Calculated properties

K8At5Br3 [R-3m], K vacancy, site 18h at 0.16 0.84 0.59, in the growth that favours it most | r2SCAN+rVV10 with HSE06 band edges | E_form (E_F at midgap) 0.04 eV
Ba2MgC6O6N6 [R-3], Co on Mg's site, in equilibrium with the phases into which the crystal would decompose | r2SCAN with HSE06 band edges | E_form (E_F at midgap) 0.94 eV
α-lithium oxide, oxygen interstitial, under the most favorable growth conditions for the defect | r2SCAN with HSE06 band edges | E_form (E_F at midgap) 2.50 eV
Ba3Si2As4 [C2/c], vacant arsenic site, 8f (0.24, 0.43, 0.25), growth conditions giving the lowest defect formation energy | r2SCAN+rVV10 with HSE06 band edges (remark: further charges may be stable) | E_form (E_F at midgap) 1.68 eV
HfS2 (hafnium disulfide) [R-3m], hydrogen in an interstitial position, under the most favorable growth conditions for the defect | r2SCAN+rVV10 with HSE06 band edges (remark: further charges may be stable) | E_form (E_F at midgap) 0.83 eV
CdP2 (cadmium diphosphide) [I4_122], carbon-for-phosphorus substitution, under the most favorable growth conditions for the defect | r2SCAN with HSE06 band edges (remark: further charges may be stable) | E_form (E_F at midgap) 2.63 eV
CuPN2 [I-42d], cadmium-for-copper substitution, μ_i fixed by the host's decomposition phases | r2SCAN with HSE06 band edges (remark: further charges may be stable) | E_form (E_F at midgap) 2.02 eV
bixbyite dysprosium oxide, boron-for-dysprosium substitution, Wyck. 8a, frac. coords. 0 0 0, most defect-favoring growth limit | r2SCAN with HSE06 band edges | E_form (E_F at midgap) 3.13 eV
AlCuP2Se6 [R3], bromine-for-selenium substitution, Wyckoff position 9b at (0.01, 0.35, 0.15), most favourable chemical potential limit for the defect | r2SCAN+rVV10 with HSE06 band edges | E_form (E_F at midgap) 1.34 eV
CrO3 (chromium trioxide) [Ama2], fluorine-for-oxygen substitution, 4b position, fractional coordinates 0.25, 0.28, 0.13, equilibrated with the material's decomposition products | r2SCAN+rVV10 with HSE06 band edges | E_form (E_F at midgap) 0.61 eV
Sr2CoTaO6 [Fm-3m], Co vacancy, in the growth that favours it most | r2SCAN with HSE06 band edges (remark: further charges may be stable) | E_form (E_F at midgap) 3.53 eV
AlGaCu2O4 [P-3m1], hydrogen in an interstitial position, under the most favorable growth conditions for the defect | r2SCAN with HSE06 band edges | E_form (E_F at midgap) 1.80 eV
4H-silicon carbide, antimony-for-carbon substitution, Wyckoff 2b, x = 1/3, y = 2/3, z = 0.44, at the chemical potential limit most favourable to the defect | r2SCAN with HSE06 band edges (remark: further charges may be stable) | E_form (E_F at midgap) 6.55 eV
BeCdSi2P4 [I-4], Li on Cd's site, in the growth that favours it most | r2SCAN with HSE06 band edges | E_form (E_F at midgap) 0.35 eV
SnMg2GeP4 [I-4], vacant tin site, under the most favorable growth conditions for the defect | r2SCAN with HSE06 band edges (remark: further charges may be stable) | E_form (E_F at midgap) 2.38 eV
Ag3SbSe2S2 [C2], vacant selenium site, under the most favorable growth conditions for the defect | r2SCAN+rVV10 with HSE06 band edges (remark: further charges may be stable) | E_form (E_F at midgap) 0.82 eV